We ran r²SCAN on AuIn in P-3m1 and found that its volume of the conventional unit cell is 94.24 Å³, its number of atoms in the cell is 4 and its volume per atom is 23.56 Å³.

When Y3SiSe2 in Immm is calculated with r²SCAN, the cell volume V (12 atoms) is 294.0 Å³.

We ran r²SCAN on YRhPd2B in P4/mmm and found that its conventional cell volume (Z = 1) is 76.55 Å³.

When MgHfAs2 in I-42d is calculated with PET-OMat-S (machine-learned potential), the unit-cell volume is 447.7 Å³ and the number of atoms in the cell is 16.

We ran PET-MAD-S 1.6 (machine-learned potential) on MoTiCSi in R3m and found that its unit cell volume (hexagonal axes, Z = 3) is 154.2 Å³.

We ran GGA-PBEsol on KLaZr2O6 in I-42m and found that its cell volume V (Z = 2) is 273.6 Å³.

We ran r²SCAN+rVV10 on AgSbTe in P-1 and found that its unit cell volume is 360.6 Å³ and its number of formula units Z is 4.

When NiNbSe3 in C2/m is calculated with LDA, the volume of the unit cell (Z = 4) is 400.6 Å³.

When Na4PbCTe in R3m is calculated with GGA-PBE, the cell volume V (hexagonal axes) is 693.9 Å³ and the number of formula units Z is 3.

When CoIrAl2O8 in Immm is calculated with r²SCAN, the volume of the unit cell is 223.0 Å³ and the number of formula units Z is 2.

We ran HSE06 on YScGe4 in P2/c and found that its volume of the conventional unit cell is 248.5 Å³ and its number of atoms in the cell is 12.

We ran OFR2 on MnFe11Ir4 in Pm-3m and found that its unit-cell volume (16 atoms) is 197.7 Å³.

We ran r²SCAN on Tl6OsF12 in P-1 and found that its volume of the unit cell is 745.2 Å³ and its number of atoms in the cell is 38.

When MnSbTe3 in Pnma is calculated with r²SCAN+rVV10, the cell volume V is 590.6 Å³ and the number of formula units Z is 4.

We ran GGA-PBEsol on spinel MgIn2O4 in Fd-3m and found that its volume of the unit cell is 716.8 Å³ and its number of formula units Z is 8.

When CaCr2O4 in Cmcm is calculated with HSE06, the cell volume V is 286.4 Å³, the number of formula units Z is 4 and the volume per atom is 10.23 Å³.

We ran GGA-PBEsol on ZrSiO4 in Ia-3d and found that its unit-cell volume is 1538 Å³ and its number of atoms in the cell is 144.

When PdPtGeSi in Pm is calculated with r²SCAN, the volume of the conventional unit cell is 250.3 Å³ and the number of formula units Z is 4.

We ran r²SCAN+U on CuVO4 in Pbcn and found that its conventional cell volume is 278.2 Å³ and its number of atoms in the cell is 24.

We ran r²SCAN on Sc3AlC4 in Immm and found that its unit cell volume (16 atoms) is 184.8 Å³.

When Mg5Sc3 in Cmmm is calculated with r²SCAN, the unit cell volume (Z = 2) is 368.4 Å³ and the volume per atom is 23.03 Å³.

We ran MN15 on CsNbO3 in R3m and found that its unit-cell volume (hexagonal axes) is 221.6 Å³ and its number of atoms in the cell is 15.

When RaCaScBiO6 in F-43m is calculated with GGA-PBEsol, the volume of the unit cell is 573.8 Å³ and the number of atoms in the cell is 40.

We ran r²SCAN on Gd2MgO2Se2 in R-3m and found that its cell volume (hexagonal axes) is 394.0 Å³, its number of formula units Z is 3 and its volume per atom is 18.76 Å³.

When La8Mg3Al2Si7 in Pm is calculated with r²SCAN+rVV10, the unit-cell volume (Z = 1) is 504.8 Å³.

We ran r²SCAN on NbZrW in Imma and found that its unit cell volume (12 atoms) is 231.5 Å³ and its volume per atom is 19.29 Å³.

When SrLa4Si3O13 in P63 is calculated with r²SCAN, the cell volume (Z = 2) is 591.4 Å³.

We ran revTPSS on HfNbSi in Ima2 and found that its volume of the conventional unit cell is 204.3 Å³ and its number of formula units Z is 4.

When Zr4PtCu in Cmmm is calculated with EAM (force field) (remark: doubtful: it relaxed to a cell whose proportions differ from the given one's by over 8%), the cell volume (12 atoms) is 237.0 Å³.

We ran MACE-MPA-0 (machine-learned potential) on NaBi3 in Pm-3m and found that its unit cell volume is 122.2 Å³ and its number of atoms in the cell is 4.

We ran MACE-MPA-0 (machine-learned potential) on Fe in Fm-3m and found that its unit cell volume (4 atoms) is 41.18 Å³ and its volume per atom is 10.29 Å³.

When CuGaP in P-3m1 is calculated with r²SCAN+rVV10, the cell volume is 100.2 Å³ and the number of formula units Z is 2.